At the r2SCAN+rVV10 level, Ba2P7Cl in P21/m, #11 shows a shear modulus μ of 16.7 GPa, a modulus of elasticity of 43.0 GPa, a Poisson ratio (ν) of 0.29, a ρ_calc of 3.47 g/cc, a hydrostatic bulk modulus of 33.6 GPa and an elastic anisotropy (universal index) of 0.65.
According to r2SCAN meta-GGA, VCrCo6 in P-6m2, #187 has a shear modulus μ of 119 GPa, a modulus of elasticity of 292 GPa, a Poisson ratio (ν) of 0.23, a ρ_calc of 8.65 g/cc, a hydrostatic bulk modulus of 180 GPa and an elastic anisotropy (universal index) of 0.11.
According to r2SCAN meta-GGA, In2GeS in I-42d, #122 has a shear modulus μ of 23 GPa and a modulus of elasticity of 60 GPa.
According to r2SCAN meta-GGA, Ba3Si5 in Cmcm has a shear modulus μ of 26.6 GPa, a modulus of elasticity of 65.7 GPa, a Poisson ratio (ν) of 0.23, a ρ_calc of 4.09 g/cc, a hydrostatic bulk modulus of 41.0 GPa and an elastic anisotropy (universal index) of 0.11.